Calculated properties

LaNi₂Si (R-3m, no. 166) by r²SCAN => elastic constant (C11) 199 GPa, elastic constant (C12) 70.2 GPa, elastic constant (C13) 70.4 GPa, elastic constant (C33) 163 GPa, elastic constant (C44) 10.4 GPa, elastic constant (C14) -11.9 GPa
Zn₇Al₃ (C2/m, no. 12) by r²SCAN => elastic constant (C11) 128 GPa, elastic constant (C12) 48.7 GPa, elastic constant (C13) 92.8 GPa, elastic constant (C22) 170 GPa, elastic constant (C23) 45.9 GPa, elastic constant (C33) 121 GPa
ScTiRu₂ (Fm-3m, no. 225) by r²SCAN => elastic constant (C11) 361 GPa, elastic constant (C12) 106 GPa, elastic constant (C44) 64.7 GPa
Sr₂AgSn₈ (P4/mmm, no. 123) by r²SCAN => elastic constant (C11) 59.2 GPa, elastic constant (C12) 35.5 GPa, elastic constant (C13) 40.8 GPa, elastic constant (C33) 67.6 GPa, elastic constant (C44) 19.0 GPa, elastic constant (C66) 16.8 GPa
NiCoO₃ (P-1, no. 2) by r2SCAN+U => elastic constant (C45) -1.4 GPa, elastic constant (C46) 1.4 GPa, elastic constant (C56) -3.2 GPa
BaHfSi₂O₇ (C2, no. 5) by r²SCAN => elastic constant (C11) 304 GPa, elastic constant (C12) 80.0 GPa, elastic constant (C13) 97.5 GPa, elastic constant (C22) 175 GPa, elastic constant (C23) 121 GPa, elastic constant (C33) 213 GPa
Sr₂CaAuN (P4/mmm, no. 123) by r2SCAN+rVV10 => elastic constant (C11) 98.7 GPa, elastic constant (C12) 23.1 GPa, elastic constant (C13) 25.5 GPa, elastic constant (C33) 115 GPa, elastic constant (C44) 22.5 GPa, elastic constant (C66) 19.2 GPa
Na₂S₂O₈ (P-1, no. 2) by r²SCAN => elastic constant (C24) 1.5 GPa, elastic constant (C25) -1.5 GPa, elastic constant (C26) 9.9 GPa, elastic constant (C34) 3.9 GPa, elastic constant (C35) -0.2 GPa, elastic constant (C36) -7.2 GPa
Ag₂BeGeO₄ (I-4, no. 82) by r²SCAN => elastic constant (C16) 1.3 GPa
BiIrS2 (R-3m) by r²SCAN => elastic constant (C11) 164 GPa, elastic constant (C12) 71.3 GPa, elastic constant (C13) 52.1 GPa, elastic constant (C33) 193 GPa, elastic constant (C44) 8.4 GPa, elastic constant (C14) -0.5 GPa
Rh₂PtSn₄ (R-3m, no. 166) by r²SCAN => elastic constant (C11) 175 GPa, elastic constant (C12) 118 GPa, elastic constant (C13) 94.9 GPa, elastic constant (C33) 211 GPa, elastic constant (C44) 68.2 GPa, elastic constant (C14) 3.0 GPa
Sr3Ga2P4 (C2/c) by r²SCAN => elastic constant (C44) 29.6 GPa, elastic constant (C55) 28.9 GPa, elastic constant (C66) 35.5 GPa, elastic constant (C15) -5.6 GPa, elastic constant (C25) -0.6 GPa, elastic constant (C35) 12.8 GPa